DFT results

r2SCAN with HSE06 band edges gives substitutional fluorine on the oxygen site in BaSm2PtO5 (barium samarium platinum oxide) (P4/mbm) (Wyckoff 2b, (x, y, z) = (0, 0, 0.5)) (remark: 4f levels left out) a (+1/0) thermodynamic transition level above the valence band edge of 2.95 eV and a (+1/0) thermodynamic transition level below the conduction band edge of 0.95 eV. r2SCAN with HSE06 band edges gives Ca vacancy in CaGeO3 perovskite (Pnma) a (+2/-1) thermodynamic transition level above the valence band edge of 0.94 eV, a (+2/-1) thermodynamic transition level below the conduction band edge of 2.94 eV, a (-1/-2) thermodynamic transition level above the valence band edge of 1.32 eV and a (-1/-2) thermodynamic transition level below the conduction band edge of 2.56 eV. HSE06 predicts that substitutional nitrogen on the oxygen site in Sr2Bi2O5 (strontium bismuth oxide) (P21/m) (2e site (0.52, 0.25, 0.75)) has a (+3/+2) thermodynamic transition level above the valence band edge of 0.09 eV, a (+3/+2) thermodynamic transition level below the conduction band edge of 3.12 eV, a (0/-1) thermodynamic transition level above the valence band edge of 1.24 eV and a (0/-1) thermodynamic transition level below the conduction band edge of 1.97 eV. HSE06 predicts that interstitial arsenic in ordered AlSb0.75As0.25 (P-43m) (remark: further charges may be stable) has a (+1/-1) thermodynamic transition level above the valence band edge of 0.77 eV and a (+1/-1) thermodynamic transition level below the conduction band edge of 0.67 eV. HSE06 gives Sr on Cs's site in CsOH·3H2O (P21/c) a (+1/0) thermodynamic transition level above the valence band edge of 6.36 eV and a (+1/0) thermodynamic transition level below the conduction band edge of 0.15 eV. HSE06 predicts that Y on Si's site in 3C-SiC (F-43m) has a (+1/0) thermodynamic transition level above the valence band edge of 0.47 eV, a (+1/0) thermodynamic transition level below the conduction band edge of 1.76 eV, a (0/-1) thermodynamic transition level above the valence band edge of 0.96 eV and a (0/-1) thermodynamic transition level below the conduction band edge of 1.27 eV. r2SCAN with HSE06 band edges gives substitutional cerium on the zinc site in Zn3WN4 (zinc tungsten nitride) (Pmn21) (Wyckoff position 2a (0, 0.17, 0)) a (+2/+1) thermodynamic transition level above the valence band edge of 1.52 eV, a (+2/+1) thermodynamic transition level below the conduction band edge of 2.32 eV, a (+1/0) thermodynamic transition level above the valence band edge of 3.02 eV, a (+1/0) thermodynamic transition level below the conduction band edge of 0.82 eV, a (0/-1) thermodynamic transition level above the valence band edge of 3.54 eV and a (0/-1) thermodynamic transition level below the conduction band edge of 0.30 eV. HSE06 gives a mercury vacancy defect in ordered Mg0.5Hg0.25Cd0.25Se (I-42m) (remark: further charges may be stable) a (+2/0) thermodynamic transition level above the valence band edge of 0.69 eV, a (+2/0) thermodynamic transition level below the conduction band edge of 1.29 eV, a (0/-2) thermodynamic transition level above the valence band edge of 0.93 eV and a (0/-2) thermodynamic transition level below the conduction band edge of 1.05 eV. DD-RSH-CAM predicts that Ba on Rb's site in Rb2Na3ReO6 (C2/m) (remark: further charges may be stable) has a (+1/0) thermodynamic transition level above the valence band edge of 3.71 eV and a (+1/0) thermodynamic transition level below the conduction band edge of 1.52 eV. r2SCAN with HSE06 band edges gives an antimony vacancy defect in GeO6SbSc (P42nm) a (0/-1) thermodynamic transition level above the valence band edge of 1.48 eV, a (0/-1) thermodynamic transition level below the conduction band edge of 2.31 eV, a (-1/-2) thermodynamic transition level above the valence band edge of 2.11 eV and a (-1/-2) thermodynamic transition level below the conduction band edge of 1.68 eV. r2SCAN with HSE06 band edges gives a cadmium vacancy defect in Ca9CdO10 (calcium cadmium oxide) (C2/m) (remark: further charges may be stable) a (-1/-2) thermodynamic transition level above the valence band edge of 1.47 eV and a (-1/-2) thermodynamic transition level below the conduction band edge of 3.62 eV. DD-RSH-CAM gives Sr vacancy in Sr2AlGeP (P21/m) (site 2e at 0.18 0.25 0.4) a (0/-2) thermodynamic transition level above the valence band edge of 0.28 eV and a (0/-2) thermodynamic transition level below the conduction band edge of 0.38 eV. HSE06 gives interstitial vanadium in Sr2VN3 (strontium vanadium nitride) (C2/c) a (+5/+4) thermodynamic transition level above the valence band edge of 0.91 eV, a (+5/+4) thermodynamic transition level below the conduction band edge of 1.63 eV, a (+4/+3) thermodynamic transition level above the valence band edge of 1.36 eV, a (+4/+3) thermodynamic transition level below the conduction band edge of 1.17 eV, a (+3/+2) thermodynamic transition level above the valence band edge of 1.62 eV and a (+3/+2) thermodynamic transition level below the conduction band edge of 0.92 eV. r2SCAN with HSE06 band edges predicts that antisite sulfur on the antimony sublattice in monoclinic sodium metathioantimonite (C2/c) (remark: further charges may be stable) has a (+1/-1) thermodynamic transition level above the valence band edge of 0.15 eV and a (+1/-1) thermodynamic transition level below the conduction band edge of 1.42 eV. DD-RSH-CAM gives substitutional carbon on the nitrogen site in Ba3Ca2N6Si2 (C2/c) (Wyckoff position 8f (0.21, 0.09, 0.45)) a (+1/0) thermodynamic transition level above the valence band edge of 0.21 eV, a (+1/0) thermodynamic transition level below the conduction band edge of 2.90 eV, a (0/-1) thermodynamic transition level above the valence band edge of 1.64 eV and a (0/-1) thermodynamic transition level below the conduction band edge of 1.47 eV. r2SCAN with HSE06 band edges predicts that C on P's site in IrP2 (P21/c) (site 4e at 0.17 0.12 0.81) has a (0/-1) thermodynamic transition level above the valence band edge of 0.02 eV and a (0/-1) thermodynamic transition level below the conduction band edge of 1.15 eV. r2SCAN with HSE06 band edges predicts that interstitial oxygen in BaAl4O7 (barium aluminum oxide) (Pnma) (remark: further charges may be stable) has a (+1/0) thermodynamic transition level above the valence band edge of 1.20 eV, a (+1/0) thermodynamic transition level below the conduction band edge of 4.83 eV, a (0/-1) thermodynamic transition level above the valence band edge of 2.60 eV, a (0/-1) thermodynamic transition level below the conduction band edge of 3.43 eV, a (-1/-2) thermodynamic transition level above the valence band edge of 2.73 eV and a (-1/-2) thermodynamic transition level below the conduction band edge of 3.30 eV. DD-RSH-CAM predicts that interstitial H in AgSbF6 (Ia-3) has a (+1/-1) thermodynamic transition level above the valence band edge of 5.48 eV and a (+1/-1) thermodynamic transition level below the conduction band edge of 1.86 eV. HSE06 gives interstitial antimony in SbScSe3 (P21/m) (remark: further charges may be stable) a (+3/+1) thermodynamic transition level above the valence band edge of 0.21 eV, a (+3/+1) thermodynamic transition level below the conduction band edge of 0.92 eV, a (+1/-1) thermodynamic transition level above the valence band edge of 0.71 eV and a (+1/-1) thermodynamic transition level below the conduction band edge of 0.43 eV. HSE06 predicts that interstitial tungsten in triclinic La2O9W2 has a (+1/0) thermodynamic transition level above the valence band edge of 3.71 eV and a (+1/0) thermodynamic transition level below the conduction band edge of 0.78 eV. r2SCAN+rVV10 with HSE06 band edges gives Cr on Ca's site in Sr2CaP2 (Ibam) a (+2/+1) thermodynamic transition level above the valence band edge of 0.31 eV, a (+2/+1) thermodynamic transition level below the conduction band edge of 1.65 eV, a (+1/0) thermodynamic transition level above the valence band edge of 0.73 eV, a (+1/0) thermodynamic transition level below the conduction band edge of 1.23 eV, a (0/-1) thermodynamic transition level above the valence band edge of 1.15 eV and a (0/-1) thermodynamic transition level below the conduction band edge of 0.81 eV. r2SCAN predicts that a complex of substitutional hafnium on the aluminum site and substitutional lanthanum on the aluminum site in alpha-aluminium oxide (R-3c) (remark: Hf_Al–La_Al(+3) may not be converged) has a (+3/+2) thermodynamic transition level above the valence band edge of -0.48 eV. r2SCAN with HSE06 band edges gives interstitial H in Ba2AgSi3 (Fddd) a (+1/0) thermodynamic transition level above the valence band edge of 0.16 eV and a (+1/0) thermodynamic transition level below the conduction band edge of 0.01 eV. HSE06 gives substitutional chlorine on the sulfur site in AuPS4 (P-1) (2i position, fractional coordinates 0.33, 0.97, 0.83) a (+1/0) thermodynamic transition level above the valence band edge of 0.56 eV, a (+1/0) thermodynamic transition level below the conduction band edge of 1.31 eV, a (0/-1) thermodynamic transition level above the valence band edge of 1.42 eV and a (0/-1) thermodynamic transition level below the conduction band edge of 0.45 eV.